Calculated properties

InSi2Bi in I-42d; r²SCAN+rVV10; net magnetic moment: 0.00 μB per formula unit
FeCo2PtN in P4/mmm; DFT (PBEsol); net magnetic moment: 5.96 μB per formula unit
orthorhombic CuGeO3 in Pmma; r2SCAN meta-GGA; net magnetic moment: 0.00 μB per formula unit
RbCuZrTe3 in P2_1/m; r2SCAN meta-GGA; net magnetic moment: 0.00 μB per formula unit